Q: What does MACE-MPA-0 (machine-learned potential) give for antiperovskite MgCNi₃?
A: The unit cell volume is 55.35 Å³ and the number of atoms in the cell is 5.

Task: estimate the DFT (PBEsol) result for Pt₂CdGa₂ (space group #164).
Answer: unit cell volume (Z = 1) 86.92 Å³

Q: What does PET-OMat-S (machine-learned potential) give for Ti3ZrBi2P2 (space group P3m1)?
A: The unit cell volume is 158.4 Å³ and the number of formula units Z is 1.

Task: estimate the DFT (PBEsol) result for PtRhCu2 (space group C2/m).
Answer: unit cell volume 104.1 Å³ and number of formula units Z 2

Q: What does DFT (r2SCAN) give for Cs₃Ag₃P₂ (space group #166)?
A: The unit cell volume (hexagonal axes, 24 atoms) is 764.2 Å³.

Task: estimate the DFT (r2SCAN) result for WSn (space group #191).
Answer: unit cell volume (6 atoms) 127.6 Å³ and volume per atom 21.27 Å³

Q: What does DFT (LDA) give for PtNiGeSi (space group #6)?
A: The unit cell volume (8 atoms) is 110.3 Å³ and the volume per atom is 13.79 Å³.

Q: What does DFT (r2SCAN) give for Y₃BeBS₇ (space group #173)?
A: The unit cell volume is 479.8 Å³ and the number of atoms in the cell is 24.

Task: estimate the PET-OMat-S (machine-learned potential) result for Hf2GaN (space group R-3m).
Answer: unit cell volume (hexagonal axes, 12 atoms) 187.2 Å³

Q: What does DFT (PBEsol) give for SnGe₃ (space group #156)?
A: The unit cell volume (8 atoms) is 205.7 Å³.

Task: estimate the DFT (PBEsol) result for IrCuIn₂ (space group #123).
Answer: unit cell volume (Z = 1) 66.16 Å³

Q: What does hybrid DFT (HSE06) give for Rb4KTlCd2Ga2Se8 (space group P21)?
A: The unit cell volume (Z = 2) is 1190 Å³.

Task: estimate the HSEsol result for Ag₁₅Cd₈SnGe₈BSe₃₁ (space group #1).
Answer: unit cell volume 1631 Å³ and number of atoms in the cell 64

Q: What does DFT (PBEsol) give for Cd₄Bi₃SbO₁₄ (space group #12)?
A: The unit cell volume is 595.1 Å³ and the number of atoms in the cell is 44.

Q: What does DFT (PBE) give for Sn3CGe2 (space group P3m1)?
A: The unit cell volume is 151.7 Å³ and the number of atoms in the cell is 6.

Q: What does SOGGA give for BaAg₂SiSe₂Te₂ (space group #42)?
A: The unit cell volume (Z = 4) is 874.3 Å³.

Q: What does DFT (r2SCAN) give for Be₂B₂O₅ (space group #33)?
A: The unit cell volume is 256.7 Å³, the number of formula units Z is 4 and the volume per atom is 7.130 Å³.

Q: What does DFT (PBE) give for Ba₂Si (space group #225)?
A: The unit cell volume (12 atoms) is 508.9 Å³.

Task: estimate the DFT (r2SCAN) result for Li₂PbGeS₃Se (space group #8).
Answer: unit cell volume (Z = 2) 347.7 Å³

Task: estimate the DFT (r2SCAN) result for MgPd4Ag4 (space group I4/mmm).
Answer: unit cell volume 289.1 Å³ and number of atoms in the cell 18

Task: estimate the DFT (r2SCAN) result for HfTaNb₇ (space group #8).
Answer: unit cell volume (18 atoms) 331.9 Å³

Task: estimate the DFT (PBEsol) result for Nb₃W (space group #225).
Answer: unit cell volume 270.5 Å³ and number of atoms in the cell 16

Q: What does DFT (PBEsol) give for TiTaSi (space group P4/nmm)?
A: The unit cell volume is 97.31 Å³, the number of atoms in the cell is 6 and the volume per atom is 16.22 Å³.

Task: estimate the r²SCAN+U result for Mn₃WO₆ (space group #206).
Answer: unit cell volume 949.6 Å³, number of atoms in the cell 80 and volume per atom 11.87 Å³

Task: estimate the DFT (PBEsol) result for Hf3VCN3 (space group I4mm) (remark: doubtful).
Answer: unit cell volume (16 atoms) 176.8 Å³

Q: What does DFT (r2SCAN) give for MoPt₉ (space group #187)?
A: The unit cell volume is 153.7 Å³, the number of formula units Z is 1 and the volume per atom is 15.37 Å³.

Task: estimate the DFT (r2SCAN) result for Zr₆MoSb₂ (space group #189).
Answer: unit cell volume (9 atoms) 198.3 Å³

Q: What does DFT (r2SCAN) give for La6Sb2Se3S (space group C2)?
A: The unit cell volume is 726.4 Å³ and the number of formula units Z is 2.

Q: What does optB88-vdW give for CaRhP (space group #109)?
A: The unit cell volume (12 atoms) is 231.1 Å³.

Task: estimate the LAK result for V₆O₁₃ (space group #12).
Answer: unit cell volume (Z = 2) 442.7 Å³ and volume per atom 11.65 Å³

Q: What does DFT (PBE) give for MnFe₃PdNi₃ (space group #99)?
A: The unit cell volume (Z = 1) is 97.86 Å³.

Q: What does DFT (PBEsol) give for TiTcNiAl (space group #216)?
A: The unit cell volume is 211.7 Å³, the number of atoms in the cell is 16 and the volume per atom is 13.23 Å³.